Calculated properties

compound & method & remark & result \\
\hline
MoSeTe on ZrSSe & r2SCAN+rVV10 with HSE06 band edges & unreliable, as it has next to no gap & conduction band offset (MoSeTe relative to ZrSSe) 1.29 eV \\
vertical tungsten diselenide/tin disulfide heterostructure of monolayers & r2SCAN+rVV10 with HSE06 band edges & - & conduction band offset (WSe$_{2}$ relative to SnS$_{2}$) 1.35 eV \\
vertical gallium(II) sulfide/HfSSe heterostructure of monolayers & r2SCAN+rVV10 with HSE06 band edges & - & conduction band offset (GaS relative to HfSSe) 1.251 eV \\
MoTeSe on Mo0.5W0.5S2 & r2SCAN+rVV10 with HSE06 band edges & - & conduction band offset (MoTeSe relative to Mo$_{0.5}$W$_{0.5}$S$_{2}$) -0.158 eV \\
vertical zirconium disulfide/hafnium trisulfide heterostructure of monolayers & r2SCAN+rVV10 with HSE06 band edges & - & conduction band offset (ZrS$_{2}$ relative to HfS$_{3}$) -0.358 eV \\